InAl5Sb2As4 [Pm, monoclinic]
functional: r2SCAN meta-GGA
mean Sb–neighbor distance (4 nearest neighbors): 2.640 angstrom
mean As–neighbor distance (4 nearest neighbors): 2.525 angstrom